{"formula": "Mn2Pd3Pt4", "sg": "C2/m", "xc": "r2SCAN", "remark": "metallic, and in good metals electrons carry most of the heat", "B/G ratio": 2.74, "longitudinal sound velocity v_L [km s⁻¹]": 4.43, "sound velocity v_T (shear mode) [km s⁻¹]": 2.20, "average acoustic velocity [km s⁻¹]": 2.47, "characteristic Debye temperature Θ [K]": 298, "κ_L,min [W/(m K)]": 0.81}
{"formula": "Co3Si", "sg": "Fm-3m", "xc": "r2SCAN", "remark": "metallic, and in good metals electrons carry most of the heat", "B/G ratio": 2.21, "longitudinal sound velocity v_L [km s⁻¹]": 6.72, "sound velocity v_T (shear mode) [km s⁻¹]": 3.57, "average acoustic velocity [km s⁻¹]": 3.99, "characteristic Debye temperature Θ [K]": 540, "κ_L,min [W/(m K)]": 1.6}
{"formula": "La4Bi2N2S", "sg": "C2/m", "xc": "r2SCAN+rVV10", "remark": "metallic, and in good metals electrons carry most of the heat", "B/G ratio": 1.95, "longitudinal sound velocity v_L [km s⁻¹]": 3.26, "sound velocity v_T (shear mode) [km s⁻¹]": 1.80, "average acoustic velocity [km s⁻¹]": 2.00, "characteristic Debye temperature Θ [K]": 197, "κ_L,min [W/(m K)]": 0.42}
{"formula": "C24H24MnN6O8S2", "sg": "P-1, triclinic", "xc": "r2SCAN+rVV10", "B/G ratio": 2.40, "longitudinal sound velocity v_L [km s⁻¹]": 4.78, "sound velocity v_T (shear mode) [km s⁻¹]": 2.47, "average acoustic velocity [km s⁻¹]": 2.77, "characteristic Debye temperature Θ [K]": 395, "κ_L,min [W/(m K)]": 1.2}